GaZn2AgO4 in I-42m, No. 121, Zn vacancy, in equilibrium with the phases into which the crystal would decompose; r2SCAN with HSE06 band edges; ΔEf(q = -2) with the Fermi energy at the VBM: 4.84 eV
LiTiF5 in C2/c, Ga on Ti's site, in the growth that favours it most; r2SCAN with HSE06 band edges (remark: further charges may be stable); ΔEf(q = +1) with the Fermi energy at the VBM: 1.22 eV; ΔEf(q = 0) with the Fermi energy at the VBM: 0.74 eV; ΔEf(q = -1) with the Fermi energy at the VBM: 3.99 eV
Sc2YN3 in P-3m1, No. 164, Y vacancy, in the growth that favours it most; r2SCAN with HSE06 band edges; ΔEf(q = +3) with the Fermi energy at the VBM: 5.31 eV; ΔEf(q = +2) with the Fermi energy at the VBM: 5.84 eV; ΔEf(q = +1) with the Fermi energy at the VBM: 6.39 eV; ΔEf(q = -3) with the Fermi energy at the VBM: 6.49 eV
Dy4Ba3O9 in R32, No. 155, O vacancy, site 9d at 0.56 0 0, in the growth that favours it most; r2SCAN with HSE06 band edges (remark: further charges may be stable; The perfect crystal gains by a distortion that a defect or a carrier set off in another calculation, so it is probably unstable at 0 K, and these numbers are for the undistorted form); ΔEf(q = +2) with the Fermi energy at the VBM: -5.80 eV; ΔEf(q = +1) with the Fermi energy at the VBM: -2.77 eV; ΔEf(q = 0) with the Fermi energy at the VBM: 1.16 eV
TbHo3S6 in P21/m, Zr on Tb's site, in the growth that favours it most; r2SCAN with HSE06 band edges (remark: further charges may be stable); ΔEf(q = +1) with the Fermi energy at the VBM: -0.68 eV; ΔEf(q = 0) with the Fermi energy at the VBM: 0.81 eV; ΔEf(q = -1) with the Fermi energy at the VBM: 3.23 eV
SrBa3Sb2O9 in P-1, No. 2, La dopant on a Sr site, site 1b at 0 0 0.5, in the growth that favours it most; r2SCAN with HSE06 band edges (remark: further charges may be stable); ΔEf(q = +1) with the Fermi energy at the VBM: -3.03 eV
Ca2Sb2O7 in Imma, Sb vacancy, site 4d at 0.25 0.25 0.75, in the growth that favours it most; r2SCAN with HSE06 band edges; ΔEf(q = +3) with the Fermi energy at the VBM: 3.56 eV; ΔEf(q = +2) with the Fermi energy at the VBM: 5.03 eV; ΔEf(q = -1) with the Fermi energy at the VBM: 10.39 eV; ΔEf(q = -2) with the Fermi energy at the VBM: 12.57 eV; ΔEf(q = -3) with the Fermi energy at the VBM: 15.09 eV; ΔEf(q = -4) with the Fermi energy at the VBM: 17.43 eV
Be2ZnSe3 in Cc, No. 9, Be on the Zn site, in the growth that favours it most; r2SCAN with HSE06 band edges; ΔEf(q = 0) with the Fermi energy at the VBM: 0.04 eV; ΔEf(q = -2) with the Fermi energy at the VBM: 7.45 eV
PdSe2 in P21/c, I on Se's site, in the growth that favours it most; r2SCAN+rVV10 with HSE06 band edges; ΔEf(q = +1) with the Fermi energy at the VBM: 1.54 eV; ΔEf(q = 0) with the Fermi energy at the VBM: 2.01 eV; ΔEf(q = -1) with the Fermi energy at the VBM: 2.83 eV
Ba2CaWO6 (barium calcium tungsten oxide) in I4/m, No. 87, La dopant on a Ca site, in the growth that favours it most; r2SCAN with HSE06 band edges (remark: further charges may be stable); ΔEf(q = +1) with the Fermi energy at the VBM: -3.38 eV
Cu2SrBaSe2F2 in P4mm, No. 99, Tm dopant on a Sr site, in the growth that favours it most; r2SCAN with HSE06 band edges; ΔEf(q = +1) with the Fermi energy at the VBM: 0.72 eV
Al2SrGeO6 in C2/c, No. 15, Ni dopant on an Al site, in the growth that favours it most; r2SCAN with HSE06 band edges; ΔEf(q = -1) with the Fermi energy at the VBM: 4.44 eV; ΔEf(q = -2) with the Fermi energy at the VBM: 10.05 eV; ΔEf(q = -3) with the Fermi energy at the VBM: 15.79 eV